Simulation summary

| formula | space group | case | method | remark | result |
|---|---|---|---|---|---|
| CrSc2F8 | C2/m | - | r²SCAN+U | - | net magnetic moment 0.36 μB/atom |
| Mg2Hg2STe3 | Pmmm | - | GAM | - | formation energy -0.07 eV/atom |
| CsHSeO4 | P21/c | - | r2SCAN meta-GGA | - | energy above hull 0.0 meV/atom; cohesive energy 3.62 eV/atom; density 3.72 g/cm³ |
| cubic Laves phase YRh2(100)/orthorhombic LiC(011) interface | - | - | r²SCAN+rVV10 | - | shortest distance across 1.93 Å; interface dipole 1.69 eV |
| ZrAl2Sr3O8 | P-3m1 | - | r2SCAN meta-GGA | - | elastic constant (C11) 197 GPa; elastic constant (C12) 78.0 GPa; elastic constant (C13) 53.1 GPa; elastic constant (C33) 257 GPa; elastic constant (C44) 45.4 GPa; elastic constant (C14) 1.1 GPa |
| YO4N | Pcca | - | r²SCAN+rVV10 | - | rms displacement along one axis at 0 K (Y) 0.035 Å; rms displacement along one axis at 0 K (N) 0.052 Å; rms displacement along one axis at 0 K (O) 0.063 Å |
| Na2Pb(SeO4)2 | R-3m | - | r2SCAN meta-GGA | - | distance to the next valence band 0.66 eV |
| Ge2SeS | P21/m | - | HSE06 + spin-orbit coupling | - | undoped Seebeck coefficient with scattering by density of states (900 K) -304 μV/K |
| CdMgS2 | C2/m | - | r2SCAN meta-GGA | - | bulk modulus 81 GPa |
| Al3ScN4 | Cm | substitutional Nd on the Sc site, in the growth that favours it most | r²SCAN with HSE06 band edges | further charges may be stable | formation energy with Fermi level in mid gap 1.65 eV |
| Al2Mg2Ba | I4/mmm | - | r2SCAN meta-GGA | - | mean Bader basin volume (Ba) 29.6 Å³; mean Bader basin volume (Mg) 10.5 Å³; mean Bader basin volume (Al) 43.6 Å³ |
| Hg3S2ICl | C2/m | - | r²SCAN+rVV10 | - | mean Bader basin volume (Hg) 23.3 Å³; mean Bader basin volume (S) 27.5 Å³; mean Bader basin volume (I) 41.0 Å³; mean Bader basin volume (Cl) 31.1 Å³ |
| monoclinic HfO2 | P21/c | vacancy of Hf next to a vacancy of O | PBE0 | v_Hf(-4) may not be converged | binding energy (positive if they attract) (v_Hf(-4) + v_O(+2) → v_Hf–v_O(-2)) 3.45 eV; binding energy (positive if they attract) (v_Hf(-4) + v_O(+1) → v_Hf–v_O(-3)) 1.93 eV |
| SnMgSe2 | P4/nmm | - | DFT (PBEsol) | - | reflectance at 589 nm 50.71 %; refractive index at 589 nm 3.879; refractive index at 193 nm 1.810; extinction coefficient at 193 nm 2.082 |
| In4Zn12MgLi12Ge16 (100) | I-43m | - | r2SCAN meta-GGA | - | work function 3.80 eV |
| RbMgAs | P4/nmm | - | PET-OMat-S (machine-learned potential) | - | lowest optical phonon at the zone centre (negative if imaginary) 67.04 cm⁻¹; mean lattice thermal conductivity at 300 K 2.291 W/(m K); lattice thermal conductivity across the c axis at 300 K 2.989 W/(m K); lattice thermal conductivity along the c axis at 300 K 0.896 W/(m K); mean lattice thermal conductivity at 300 K with a single isotope of each element 2.323 W/(m K) |
| BiScS2 | P2/c | - | HSE06 hybrid DFT | - | calculated band gap with spin-orbit coupling 0.00 eV |
| Tb2SI2 | R-3m | - | rev-vdW-DF2 | 4f levels left out | depth of a free layer's highest filled level below the vacuum's 3.84 eV; calculated excess of a free layer's band gap over the crystal's 0.00 eV; step in the vacuum level across a free layer 0.00 eV |
| ZnCa2Si2O7 | P-421m | - | r2SCAN meta-GGA | signs depend on the cell's orientation | ions' part of the Pockels coefficient (r41) 0.52 pm/V; ions' part of the Pockels coefficient (r63) 0.13 pm/V |
| NbTa2ZrB4 | Pmm2 | - | r2SCAN meta-GGA | - | resistivity times mean free path along worst axis 29.9 ×10⁻¹⁶ Ω m² |
| AgPd6Mg2 | P42/mnm | - | r2SCAN meta-GGA | - | mean Bader basin volume (Mg) 5.5 Å³; mean Bader basin volume (Pd) 18.4 Å³; mean Bader basin volume (Ag) 17.6 Å³ |
| Rh4Hf3Ge2Si2 | Immm | - | r2SCAN meta-GGA | - | elastic constant (C11) 281 GPa; elastic constant (C12) 152 GPa; elastic constant (C13) 141 GPa; elastic constant (C22) 328 GPa; elastic constant (C23) 118 GPa; elastic constant (C33) 348 GPa |
| Zn4PS2Br | I-42m | (112) surface | r2SCAN meta-GGA | - | surface energy 0.53 J/m2 |
| InAlSb2 | R3m | Al vacancy, in the growth that favours it most | r²SCAN+rVV10 with HSE06 band edges | - | formation energy with Fermi level at valence band top (charge +1) 2.25 eV; formation energy with Fermi level at valence band top (charge 0) 2.15 eV; formation energy with Fermi level at valence band top (charge -1) 2.17 eV; formation energy with Fermi level at valence band top (charge -3) 3.44 eV |
| 8H-SiC | P63mc | substitutional B on the Si site, site 2b at 1/3 2/3 0.75 | DD-RSH-CAM | further charges may be stable | zero phonon line (electron capture at charge 0) 2.12 eV; relaxation energy (electron capture at charge 0) 1.16 eV; mean phonon energy (electron capture at charge 0) 62 meV; lower bound on the Huang Rhys factor (electron capture at charge 0) 18.6; classical barrier to nonradiative capture (electron capture at charge 0) 0.20 eV; emission peak if radiative (electron capture at charge 0) 0.97 eV |
| CaBaGe | Pnma | at 600 K | r2SCAN meta-GGA | - | frequency below which heat is carried in 100 nm grains (50%) 34 cm-1; frequency below which heat is carried in 100 nm grains (90%) 101 cm-1 |
| RbS3 | P-1 | - | r²SCAN+rVV10 | - | volume 30.1 Å³/atom |
| CuAl0.25B0.75Se2 | I-42d | random substitutional alloy | HSE06 hybrid DFT | - | calculated band gap 2.52 eV |
| CuMn2CrN | P-4m2 | - | r2SCAN meta-GGA | - | field gradient Vzz (Cr) -6.71 ×10²¹ V/m²; field gradient's asymmetry (Cr) 0.00; quadrupole coupling size (Cr) 24.3 MHz; highest NQR line (Cr) 12.2 MHz; field gradient Vzz (Mn) -8.36 ×10²¹ V/m²; field gradient's asymmetry (Mn) 0.08 |
| MoNa2Cl4F2 | C2/m | - | r2SCAN meta-GGA | - | volume 20.4 Å³/atom |
| C20H24Cl4N6Zn2 | P-1 | - | r²SCAN+rVV10 | - | nearest neighbours (H–C) 1.08 Å; nearest neighbours (N–C) 1.16 Å; nearest neighbours (N–Zn) 2.05 Å; nearest neighbours (Zn–Cl) 2.20 Å |
| AgSr2LiO4 | P4/mmm | -1.5% uniaxial strain along [001] | r2SCAN meta-GGA | - | volume 13.7 Å³/atom |